When Sr₄V₂O₉ (P3̄c1) is calculated with r2SCAN, the bulk modulus B is 98 GPa.